* InTe (indium monotelluride), two-dimensional (2D) nanosheet, 180°-twisted bilayer, Te-on-In stacking: PBE+D3(BJ) binding energy of the two layers 0.297 J/m²
* InGaS2, two-dimensional (2D) nanosheet, bilayer, 180° twist, S on top of S: PET-OMat-S+D3(BJ) (machine-learned potential) binding energy of the two layers 0.186 J/m²
* GaSe, sheet, two layers, turned 180°, Se over Se: DFT-LDA binding energy of the two layers 0.066 J/m²
* InGaSe2, two-dimensional (2D) nanosheet, bilayer, 180° twist, Se on top of Se: PET-MAD-S 1.6+D3(BJ) (machine-learned potential) binding energy of the two layers 0.170 J/m²
* Bi2Se3 (bismuth selenide), two-dimensional (2D) nanosheet, bilayer, 180° twist, Se on top of Se: PBE+D3(BJ) binding energy of the two layers 0.215 J/m²
* Sb2SeTe2, two-dimensional (2D) nanosheet, 180°-twisted bilayer, Te-on-Se stacking: SevenNet-l3i5+D3(BJ) (machine-learned potential) binding energy of the two layers 0.210 J/m²
* SnS2 (tin disulfide), two-dimensional (2D) nanosheet, 180°-twisted bilayer, S-on-Sn stacking: PBE+D3(BJ) binding energy of the two layers 0.301 J/m²
* BSb (boron antimonide), two-dimensional (2D) nanosheet, bilayer, 180° twist, Sb on top of Sb: rev-vdW-DF2 (remark: doubtful) binding energy of the two layers 0.256 J/m²
* BiSbSe2Te, two-dimensional (2D) nanosheet, bilayer, 0° twist, Se atop Te: MACE-MPA-0+D3(BJ) (machine-learned potential) binding energy of the two layers 0.385 J/m²
* InSbSe2Te, two-dimensional (2D) nanosheet, bilayer, 0° twist, Te atop In: PBE+D3(BJ) binding energy of the two layers 0.385 J/m²
* SbBiSeTe2, sheet, two layers, turned 180°, Te over Se: PET-MAD-S 1.6+D3(BJ) (machine-learned potential) binding energy of the two layers 0.331 J/m²
* CdF2 (cadmium fluoride), two-dimensional (2D) nanosheet, parallel bilayer, F-on-F stacking: PET-MAD-S 1.6+D3(BJ) (machine-learned potential) binding energy of the two layers 0.113 J/m²